| Formula | Symmetry | System | Theory | Remark | Result |
|---|---|---|---|---|---|
| C | Fd-3m | oxygen substitutional complexed with a sulfur substitutional | r²SCAN | - | (2+/+) thermodynamic transition level above the valence band edge 0.69 eV |
| Lu4FeCo3C4 | P4_2/mmc | double counting: fixed, bands: r2scan, kelvin: 600 | r2SCAN+DMFT at 600 K with a fixed double counting | - | magnetic-ion contribution to the states at the poorer edge of the DMFT gap (0 if there is no gap or a wide band sets it) 0.00 % |
| Zr2Sn2PtS10 | P-3m1 | - | rVV10 | - | enthalpy of formation -0.97 eV atom⁻¹ |
| Ga2O3 (100) [C2/m] covered by Ba3TiS5 (001) [I4/mcm] | - | - | r2SCAN+rVV10 with HSE06 band edges | - | valence band offset (film relative to the substrate) 3.38 eV; conduction band offset (film relative to the substrate) 1.42 eV |
| Y4NiTe2Se | P2/m | - | r2SCAN+rVV10 | - | calculated band gap including spin-orbit coupling 0.00 eV |
| In3P2Sb | I-4m2 | - | r²SCAN | - | lowest zone-center optical phonon frequency (negative if imaginary) 46.18 cm⁻¹; isotropic average of the lattice thermal conductivity tensor at room temperature 15.71 W m⁻¹ K⁻¹; phonon thermal conductivity κph in the plane normal to c at room temperature 17.95 W m⁻¹ K⁻¹; κl,avg (300 K, no isotope scattering) 15.80 W m⁻¹ K⁻¹ |
| RbLuMgS3 | Cmcm | - | r²SCAN | - | volume per atom 26.2 Å3/atom |
| Cu2AuF8 | P-1 | - | r2SCAN+U+rVV10 | - | average net Bader charge per Cu atom 1.61 e; average net Bader charge per Au atom 1.63 e; average net Bader charge per F atom -0.61 e |
| Zr2N2O | I4/mmm | (100) surface, 10.0 Å thick film | HSE06 | - | calculated E_gap 3.13 eV |
| Pa3TeI7 | P3m1 | - | r2SCAN+rVV10 | - | average net Bader charge per Pa atom 1.73 e; average net Bader charge per Te atom -0.97 e; average net Bader charge per I atom -0.60 e |
| Sc3Zn2Al4 | C2/m | - | r²SCAN | - | imaginary part of the interband dielectric function at 0.5 eV 38; imaginary part of the interband dielectric function at 0.75 eV 31; imaginary part of the interband dielectric function at 1 eV 25; imaginary part of the interband dielectric function at 1.25 eV 23; imaginary part of the interband dielectric function at 1.5 eV 21; imaginary part of the interband dielectric function at 2 eV 16 |
| Ho2UO6 | Immm | - | r²SCAN | - | average net Bader charge per Ho atom 2.24 e; average net Bader charge per U atom 2.99 e; average net Bader charge per O atom -1.24 e |
| MgSiAsP | Cc | vacant magnesium site | HSE06 | further charges may be stable | (-/2-) thermodynamic transition level above the valence band edge 0.96 eV; (-/2-) thermodynamic transition level below the conduction band edge 0.91 eV |
| RbCuAuCl6 | P1 | - | r2SCAN+U+rVV10 | - | Cl 3p orbital occupancy per atom 5.5; barycentre of the filled part of the Cl 3p band referenced to the valence band edge Ev -1.78 eV |
| In5P4Sb | Imm2 | - | r²SCAN | - | volume per atom 27.4 Å3/atom |
| NaSr4F10 | C2/m | - | r²SCAN | - | E_hull 14 meV/atom; cohesive energy of the solid 4.91 eV atom⁻¹; density 4.01 g cm⁻³ |
| AgCoPO4 | I-4 | - | r2SCAN+U | - | effective mass of holes in the a–b plane 2.7 m₀; hole effective mass along the c axis 5.0 m₀ |
| Ba2MgTe2Cl2 | I4/mmm | - | PET-OMAD-S (machine-learned potential) | - | lowest zone-center optical phonon frequency (negative if imaginary) -54.22 cm⁻¹ |
| RbLaW2O8 | C2/m | - | r²SCAN | - | cohesive energy including spin-orbit coupling 6.30 eV atom⁻¹ |
| CaLa4Au5 | P4/mmm | - | r²SCAN | - | enthalpy of formation -0.83 eV atom⁻¹ |
| TiTaN | P4/nmm | - | r²SCAN | - | K0 246 GPa |
| Ba3Bi2O6 | P-1 | - | r²SCAN | - | average electron effective mass 3.20 m₀ |
| Sr2MgPt4Sn3 | P-4m2 | - | r²SCAN | - | hyperbolic bandwidth 0.00 eV; average interband ε₂ between 800 and 2500 nm 34 |
| Sr2Au2Ga | C2/m | - | r²SCAN | - | density of states at the Fermi energy including spin-orbit interaction 0.63 per eV per atom |